{"compound": "BiCaBaF", "space_group": "P4/nmm, #129", "method": "HSE06", "remark": "without LO-TO splitting", "highest-frequency Γ mode without LO–TO splitting [cm^-1]": 221}
{"compound": "MnBaCs2Br6", "space_group": "P-3m1, #164", "system": "same cell size and shape as Cs2SrMnBr6", "method": "PBEsol", "remark": "without LO-TO splitting", "highest-frequency Γ mode without LO–TO splitting [cm^-1]": 192}
{"compound": "3R-Lu2CCl2", "method": "r²SCAN+rVV10", "remark": "without LO-TO splitting", "highest-frequency Γ mode without LO–TO splitting [cm^-1]": 562}
{"compound": "AgKO2", "space_group": "Pmmm, #47", "method": "HSE06", "remark": "without LO-TO splitting", "highest-frequency Γ mode without LO–TO splitting [cm^-1]": 598}
{"compound": "ordered TaNbGe0.5Si0.5", "space_group": "P4mm, #99", "system": "same cell size and shape as Ta2Zr2GeSi", "method": "r2SCAN", "remark": "without LO-TO splitting", "highest-frequency Γ mode without LO–TO splitting [cm^-1]": 352}
{"compound": "Hg7S4Se3", "space_group": "R3m, #160", "method": "PET-OMat-S (machine-learned potential)", "remark": "without LO-TO splitting", "highest-frequency Γ mode without LO–TO splitting [cm^-1]": 257}
{"compound": "YCd4O10B3", "space_group": "Cm, #8", "method": "r2SCAN", "remark": "without LO-TO splitting", "highest-frequency Γ mode without LO–TO splitting [cm^-1]": 1339}
{"compound": "aluminium chloride", "space_group": "R-3, #148", "system": "at 1.5 GPa", "method": "vdW-DF2", "remark": "without LO-TO splitting", "highest-frequency Γ mode without LO–TO splitting [cm^-1]": 412}